Computed values

crystal	symmetry	system	method	remark	result
hexagonal Hf2AgN	P63/mmc, #194	-	GGA-PBEsol	-	volume per atom 15.7 Å3/atom
tetragonal SnF4	I4/mmm, #139	Va_F defect, Wyck. 4e, frac. coords [0, 0, 0.25]	r2SCAN+rVV10 with HSE06 band edges	-	trap level Et − Ev (+/0) 4.39 eV; trap depth Ec − Et (+/0) 1.28 eV; trap level Et − Ev (0/-) 4.59 eV; trap depth Ec − Et (0/-) 1.08 eV
rhombohedral C12H24INaO6 (01-12) surface	R-3, #148	top layer H, then H, H (out of HC), HC2O (out of H2C2O), O, H, HC (out of H3C) and H, from the bulk band edges	HSE	-	surface electron affinity (EA) -0.41 eV
cubic Cs2PoI6	Fm-3m, #225	-	r2SCAN shifted to the HSE06 gap with spin–orbit coupling	-	direct-transition absorption coefficient α(589 nm) 33 per μm; ideal solar cell efficiency for a 0.5 μm thick absorber with direct absorption only 29.0 %
monoclinic Y4ZnPSe2	P2/m, #10	-	r²SCAN	-	modulus of rigidity (G) 37.3 GPa; Young modulus 96.0 GPa; transverse contraction ratio 0.29; mass density 5.28 g cm⁻³; hydrostatic bulk modulus 74.4 GPa; universal elastic anisotropy (AU) 1.8
tetragonal Ti2V2C3	I4/mmm, #139	-	LAK	-	density of electronic states g(E) within roughly 0.2 eV on either side of the Fermi level 0.580 states/eV per atom
film of Pm-3m ScPt3(111) on P-3m1 SrMg2N2(0001)	-	-	r2SCAN+rVV10	this method failed a lab check: work of separation	work of separation 1.69 J m-2
hexagonal Zr6MnTe2	P-62m, #189	-	r²SCAN	-	compression modulus 109 GPa
zinc-blende AlAs	F-43m	O on As's site next to a vacancy of As	r²SCAN	the host may rearrange around O_As–v_As(+2); O_As–v_As can rearrange into a lower defect	Eb (energy released on pairing) for (O_As–Va_As)•• formed from O_As• + Va_As• 0.25 eV
EuZn5	P6/mmm	neutral Zn vacancy, site 2c at 1/3 2/3 0, Zn-rich	r²SCAN	-	ΔEf without atomic relaxation 0.98 eV; Δμ_tot 0.1 μ_B
rhombohedral Gd3InO6	R-3, #148	-	HSE06, on the structure from r2SCAN+U, of the electrons alone, at long wavelengths	-	optical anisotropy Δn 0.026
cubic Cs2CoF6	Fm-3m, #225	-	r2SCAN+U	-	electron DOS effective mass 22 m_e; Nc at 300 K 2.6e+21 cm⁻³; energy separation to the next conduction band of the same spin 1.11 eV; ΔE from CBM to opposite-spin CBM 0.44 eV; hole effective mass mp* 8.3 m_e; effective hole mass for density of states calculations 6.7 m_e
rhombohedral CdCN2	R-3m, #166	sheared by +3% between the [0001] and [11-20] axes	N12	-	min. optical phonon freq. at Γ (imag. as negative) 176.8 cm^-1
orthorhombic VAg	Pmma, #51	-	GGA-PBEsol	-	min. optical phonon freq. at Γ (imag. as negative) 79.97 cm^-1; electron-phonon coupling parameter 0.408; electron MFP at 300 K 3.697 nm
C20H20N6O8Zn	P-1	-	r2SCAN+rVV10	-	E above hull 184 meV/atom; cohesive energy (E_coh) 5.00 eV/atom; mass density 1.86 g cm⁻³
Al	-	-	DFT-LDA	-	density of electronic states g(E) within roughly 0.2 eV on either side of the Fermi level 0.406 states/eV per atom; avg. Fermi velocity vF 14.31 10⁵ m/s
hexagonal Zr5Ta	P-62m, #189	same cell size and shape as Ti5Ta	HSE	-	density of electronic states g(E) within roughly 0.2 eV on either side of the Fermi level 0.848 states/eV per atom
hexagonal Sc3Ir2Hg3	P-62m, #189	-	MACE-MPA-0 (machine-learned potential)	-	elastic tensor component C44 35.91 GPa; VRH Poisson's ratio 0.320; longitudinal sound velocity vl (polycrystalline) 3.443 km/s; S-wave velocity of the polycrystalline material 1.772 km/s; Debye temperature derived from elastic moduli 219.2 K
triclinic Cd2Cr3O8	P-1, #2	-	HSE	-	magnitude of the largest Cr magnetic moment within atomic spheres 1.73 μ_B
monoclinic La8Ga2Bi	C2/m, #12	-	r²SCAN	-	N(EF) including spin-orbit coupling 0.97 per eV per atom
monoclinic BiScO3	C2/m, #12	-	r²SCAN	has imaginary modes	most negative phonon frequency -44 cm^-1; largest phonon frequency in the Brillouin zone 642 cm^-1; highest zone-centre LO frequency 632 cm^-1
K2NiF4-type Sr2TiO4 (1 1 0) surface	-	top layer a half-occupied layer of O, then Sr2TiO2	r²SCAN	-	O surface-atom displacement along the outward normal, referenced to the slab center -0.28 Å
LuMn2	Cmcm	-	r2SCAN with spin–orbit coupling	-	magnetocrystalline anisotropy constant 1.59 MJ/m³; magnetocrystalline anisotropy (MCA) 0.27 meV per magnetic atom
Tb2Pd2Pb	P4/mbm	-	r²SCAN	-	dip position in the reflection spectrum 550 nm; reflectivity at the dip 48 %